AlBS3(010) surface [No. 9] by DFT (r2SCAN) → surface formation energy 0.47 J/m²